First-principles data

We ran r²SCAN+U on monoclinic NaCoRuCl6 in C2, #5 and found that its root-mean-square displacement of ruthenium atoms along a at 298 K is 0.100 Å, its b-axis RMS displacement of Ru at 298 K is 0.097 Å, its rms thermal displacement of Ru atoms parallel to c at 298 K is 0.124 Å, its root-mean-square displacement of chlorine atoms along a at 298 K is 0.134 Å, its b-axis RMS displacement of Cl at 298 K is 0.129 Å and its rms thermal displacement of Cl atoms parallel to c at 298 K is 0.150 Å.